CuGe₂Te₃ [Imm2] by DFT (LDA) (remark: doubtful: it includes the strain energy of another functional's geometry) → E_form -0.03 eV per atom